First-principles data

Y2Ru2In (P4/mbm) by r2SCAN → ρ_calc 7.74 g/cc, decomposition energy (negative if stable) 58 meV/atom, cohesive energy Ec 5.05 eV/atom, N(EF) 0.57 per eV per atom
CaGeO3 perovskite (Pnma) by r2SCAN → ρ_calc 5.15 g/cc, decomposition energy (negative if stable) 65 meV/atom, cohesive energy Ec 5.37 eV/atom [measured: density = 5.17 g/cm³ (perovskite)]
TaWB8 (R3m) by r2SCAN → formation energy per atom -0.20 eV/atom
antiperovskite Sc₃AlC (No. 221) by MS2 → atomic volume 18.4 Å³ per atom
Rb₃As (trirubidium arsenide) (No. 194) by PBEsol → C44 4.08 GPa, Poisson's ratio (Hill) 0.320, longitudinal acoustic velocity (polycrystalline average) 2.381 km s⁻¹, aggregate shear-wave velocity VS 1.226 km s⁻¹, Debye temperature from elastic constants 117.7 K
BiSbSi₂Se₆ (No. 146), element: Sb by r2SCAN, calibrated → antimony-121 chemical isomer shift -8.26 mm/s
RbGdO2 (R-3m) by r2SCAN → maximum local magnetic moment 6.87 μB, μ0M 0.00 T, E(lowest non-FM order) − E(FM) -4 meV per magnetic atom
RbTlF2 (Pmmn) by r2SCAN → formation energy per atom -2.34 eV/atom
zincblende aluminium phosphide (No. 216), [111] axis strained uniaxially by +1% by RPBE → calculated lowest direct bandgap 2.986 eV [measured: unstrained AlP (zincblende, F-43m): smallest direct gap = 3.63 eV (at zone centre, extrapolated to 0 K)]
Rb₂MoPAs (No. 71) by SevenNet-0 (machine-learned potential) → formation energy per atom -0.05 eV/atom
Ac₃Pt₄Ge₄ (No. 47) by r2SCAN → ρ_calc 11.59 g/cc, cohesive energy Ec 5.50 eV/atom, N(EF) 0.522 per eV per atom
alpha-Zr (P63/mmc) by PBEsol (remark: without LO-TO splitting) → top zone-centre optical mode 162 1/cm
Li2HfBr6 (C2/m) by r2SCAN+rVV10 → formation energy per atom -1.64 eV/atom
RuIr (No. 123) by PBE → lowest ω_opt(Γ) (< 0 if imaginary) 141.8 1/cm
Li5Cu2Ge2 (P-3m1) by r2SCAN+rVV10 → formation energy per atom -0.31 eV/atom
Mg₂SnS₄ (No. 82) by r2SCAN → total magnetic moment per atom 0.00 μB per atom